First-principles data

According to rev-vdW-DF2, W4MoAl (P4/mmm) (remark: doubtful: it includes the strain energy of another functional's geometry) has a ΔE_f of 0.1 eV/atom.

At the HSE level, LaRhPdGe2 (P4/nmm) shows a calculated band gap of 0.0 eV.